formula & symmetry & method & result \\
\hline
TaNb5N6 & P-62m & DFT-PBEsol & cell volume (Z = 1) 125.2 Å³ \\
gamma-LiIO3 & - & DFT-r2SCAN & cell volume (20 atoms) 285.0 Å³; volume per atom 14.25 Å³ \\
PdAuAgSn2 & P3m1 & r2SCAN+SOC & cell volume (Z = 1) 102.7 Å³ \\
Li2RaGeSe4 & I-42m & DFT-PBEsol & cell volume 415.6 Å³; number of atoms in the cell 16 \\
CsNaHgS2 & I-4m2 & LDA+U & cell volume (10 atoms) 254.6 Å³; volume per atom 25.46 Å³ \\
ZrS2 & Fm-3m & DFT-r2SCAN & cell volume 244.7 Å³; number of formula units Z 4; volume per atom 20.39 Å³ \\
Ag4In4Se7S & R3m & DFT-PBEsol & cell volume (hexagonal axes) 1025 Å³; number of atoms in the cell 48; volume per atom 21.35 Å³ \\
HfZrSi2Se8 & C222 & DFT-PBEsol & cell volume 624.3 Å³; number of formula units Z 2 \\
Li(NH3)Cl & Cmc21 & vdW-DF-cx & cell volume 285.8 Å³; number of atoms in the cell 24; volume per atom 11.91 Å³ \\
CdSiI2F4 & I-4 & DFT-r2SCAN & cell volume (16 atoms) 455.8 Å³ \\
Ti3WC4 & R-3m & DFT-r2SCAN & cell volume (hexagonal axes, Z = 3) 244.1 Å³; volume per atom 10.17 Å³ \\
Fr4RbAu5 & P4/m & HSEsol & cell volume 377.8 Å³; number of formula units Z 1 \\
Pd3Pt2ZnSe & Pmm2 & DFT-PBEsol & cell volume (Z = 1) 107.9 Å³ \\
Al7P2As3Sb2 & R3m & DFT-r2SCAN & cell volume (hexagonal axes) 1005 Å³; number of atoms in the cell 42 \\
PtCd2In & P63/mmc & r2SCAN+rVV10 & cell volume (Z = 2) 160.0 Å³ \\
CoRu & P4/mmm & PET-OMat-S (machine-learned potential) & cell volume (Z = 1) 24.33 Å³ \\
LaCa4Mg & P4/mmm & SevenNet-0 (machine-learned potential) & cell volume (Z = 1) 228.6 Å³ \\
VPd15In4 & P4/mmm & DFT-r2SCAN & cell volume 313.4 Å³; number of atoms in the cell 20; volume per atom 15.67 Å³ \\
Mg4Hg3F12 & R3 & r2SCAN+rVV10 & cell volume (hexagonal axes, Z = 3) 867.5 Å³ \\
chalcopyrite ZnGeP2 & - & revPBE & cell volume (Z = 4) 335.6 Å³; volume per atom 20.97 Å³ \\
Ba3GeO5 & P-43m & mBEEF & cell volume (Z = 1) 174.6 Å³ \\
Au5Al6O12 & Amm2 & DFT-r2SCAN & cell volume 1018 Å³; number of atoms in the cell 92; volume per atom 11.06 Å³ \\
wurtzite ZnSe & P63mc & r2SCAN+rVV10 & cell volume 89.84 Å³; number of formula units Z 2 \\
LiPb & Pmmn & PBE+D3(BJ) & cell volume 92.51 Å³; number of atoms in the cell 4 \\
KLiPt & P4/nmm & r2SCAN+rVV10 & cell volume (6 atoms) 136.5 Å³; volume per atom 22.75 Å³ \\
MgGa2Se4 & I-42m & DFT-r2SCAN & cell volume (14 atoms) 354.0 Å³ \\
Ba2Ca2As & C2/m & DFT-r2SCAN & cell volume 929.0 Å³; number of atoms in the cell 20; volume per atom 46.45 Å³ \\
CaAuP & Amm2 & AM05 & cell volume 123.3 Å³; number of formula units Z 2; volume per atom 20.56 Å³ \\
BaPb & Cmcm & DFT-PBE & cell volume 339.3 Å³; number of atoms in the cell 8; volume per atom 42.41 Å³ \\
Mg3ScAg4 & P4/mmm & DFT-HSE06 & cell volume 151.6 Å³; number of formula units Z 1; volume per atom 18.95 Å³ \\
Mg3PdAu5Zn3 & Imm2 & DFT-PBEsol & cell volume (24 atoms) 381.2 Å³; volume per atom 15.88 Å³ \\
GeY2O4 & I4/mmm & MACE-MPA-0 (machine-learned potential) & cell volume 187.3 Å³; number of atoms in the cell 14; volume per atom 13.38 Å³ \\